CsCaCo2O6 (space group Fm-3m) was studied in r²SCAN, where its cell volume V equals 456.8 Å³, its number of formula units Z equals 4 and its volume per atom equals 11.42 Å³.
Within r²SCAN, Sr2Ni3 (space group Immm) is found to have a unit cell volume of 203.2 Å³ and a number of atoms in the cell of 10.